| Formula | Symmetry | Functional | Result |
|---|---|---|---|
| OsSi15C16 | Cm | DFT (r2SCAN) | G-modulus 183 GPa; Young modulus 431 GPa |
| InAlSe2 | I4/mcm | r2SCAN+rVV10 | G-modulus 26.6 GPa; Young modulus 64.7 GPa; ν 0.22; mass density 4.96 g/cm³; bulk modulus under hydrostatic loading 37.7 GPa; A^U 0.34 |
| Nb4FeBi2 | I4/mcm | DFT (r2SCAN) | G-modulus 59.3 GPa; Young modulus 151 GPa; ν 0.27; mass density 9.93 g/cm³; bulk modulus under hydrostatic loading 107 GPa; A^U 0.11 |
| Al₃Ru₄Si | P4/mmm, no. 123 | DFT (r2SCAN) | G-modulus 125 GPa; Young modulus 319 GPa; ν 0.27; mass density 8.20 g/cm³; bulk modulus under hydrostatic loading 236 GPa; A^U 0.01 |